When negative charge carriers (e⁻) in ordered In0.5Ga0.5As (space group I-42d, no. 122) is calculated with HSE06 + spin-orbit coupling, the (S²σ/τ)_max at T = 300 K is 0.83 ×10¹⁰ W/(m K² s), the (S²σ/τ)_max at T = 600 K is 2.3 ×10¹⁰ W/(m K² s) and the (S²σ/τ)_max at T = 900 K is 5.3 ×10¹⁰ W/(m K² s). We ran HSE06 + spin-orbit coupling on negative charge carriers (e⁻) in ordered Hg0.5Zn0.5Te (space group P-4m2, no. 115) and found that its (S²σ/τ)_max at T = 300 K is 0.94 ×10¹⁰ W/(m K² s), its (S²σ/τ)_max at T = 600 K is 2.8 ×10¹⁰ W/(m K² s) and its (S²σ/τ)_max at T = 900 K is 7.9 ×10¹⁰ W/(m K² s). When electrons in BaTe3 (space group P-421m) is calculated with r²SCAN + spin-orbit coupling (remark: The undoped crystal's own electrons and holes change the coefficient by 10 μV/K or more up to 10¹⁸ per cm³ at 900 K, and the second set's often at heavier doping and lower temperature too. Those values hang on the gap, and on giving electrons and holes the same relaxation time. r2SCAN usually makes a gap too narrow. HSE06 gives these bands a gap of 1.38 eV), the (S²σ/τ)_max at T = 300 K is 10 ×10¹⁰ W/(m K² s), the (S²σ/τ)_max at T = 600 K is 24 ×10¹⁰ W/(m K² s) and the (S²σ/τ)_max at T = 900 K is 39 ×10¹⁰ W/(m K² s). We ran HSE06 + spin-orbit coupling on negative charge carriers (e⁻) in B2CS (space group I-42d, no. 122) and found that its maximum power factor divided by relaxation time at 300 K with a Seebeck coefficient magnitude of at least 100 μV/K is 7.5 ×10¹⁰ W/(m K² s). When positive charge carriers (holes) in kesterite Cu2MgSnSe4 is calculated with r²SCAN + spin-orbit coupling (remark: The undoped crystal's own electrons and holes change the coefficient by 10 μV/K or more up to 10¹⁸ per cm³ at 300 K, up to 10¹⁹ at 600 K and up to 10²⁰ at 900 K, and the second set's often at heavier doping and lower temperature too. Those values, of which some even have their sign reversed, hang on the gap, and on giving electrons and holes the same relaxation time. r2SCAN usually makes a gap too narrow. HSE06 gives these bands a gap of 0.93 eV), the maximum power factor divided by relaxation time at 300 K with a Seebeck coefficient magnitude of at least 100 μV/K is 16 ×10¹⁰ W/(m K² s). We ran HSE06 + spin-orbit coupling on negative charge carriers (e⁻) in MgSb2Te4 (space group R-3m, no. 166) and found that its (S²σ/τ)_max at T = 300 K is 22 ×10¹⁰ W/(m K² s) and its (S²σ/τ)_max at T = 600 K is 60 ×10¹⁰ W/(m K² s). When positive charge carriers (holes) in Sr3Ga3Ge2SbO14 (space group P321, no. 150) is calculated with HSE06 + spin-orbit coupling (remark: The holes are so heavy that they may hop rather than move in bands, which the calculation assumes), the (S²σ/τ)_max at T = 300 K is 12 ×10¹⁰ W/(m K² s), the (S²σ/τ)_max at T = 600 K is 14 ×10¹⁰ W/(m K² s) and the (S²σ/τ)_max at T = 900 K is 13 ×10¹⁰ W/(m K² s). We ran HSE06 + spin-orbit coupling on electrons in Bi2Te3 (space group P-3m1) and found that its (S²σ/τ)_max at T = 300 K is 4.5 ×10¹⁰ W/(m K² s), its (S²σ/τ)_max at T = 600 K is 7.0 ×10¹⁰ W/(m K² s) and its (S²σ/τ)_max at T = 900 K is 7.6 ×10¹⁰ W/(m K² s). When positive charge carriers (holes) in BaSr2AsN (space group P4/mmm, no. 123) is calculated with HSE06 + spin-orbit coupling, the (S²σ/τ)_max at T = 300 K is 9.1 ×10¹⁰ W/(m K² s), the (S²σ/τ)_max at T = 600 K is 30 ×10¹⁰ W/(m K² s) and the (S²σ/τ)_max at T = 900 K is 54 ×10¹⁰ W/(m K² s). When negative charge carriers (e⁻) in Na2SeO4 (space group Fddd, no. 70) is calculated with r²SCAN + spin-orbit coupling, the (S²σ/τ)_max at T = 300 K is 3.0 ×10¹⁰ W/(m K² s), the (S²σ/τ)_max at T = 600 K is 8.3 ×10¹⁰ W/(m K² s) and the (S²σ/τ)_max at T = 900 K is 15 ×10¹⁰ W/(m K² s). We ran r²SCAN + spin-orbit coupling on positive charge carriers (holes) in Sr2Hf7O16 (space group R-3, no. 148) and found that its (S²σ/τ)_max at T = 300 K is 6.6 ×10¹⁰ W/(m K² s), its (S²σ/τ)_max at T = 600 K is 13 ×10¹⁰ W/(m K² s) and its (S²σ/τ)_max at T = 900 K is 16 ×10¹⁰ W/(m K² s). When holes in SiTe (space group Cm) is calculated with HSE06 + spin-orbit coupling, the (S²σ/τ)_max at T = 300 K is 13 ×10¹⁰ W/(m K² s), the (S²σ/τ)_max at T = 600 K is 28 ×10¹⁰ W/(m K² s) and the (S²σ/τ)_max at T = 900 K is 45 ×10¹⁰ W/(m K² s).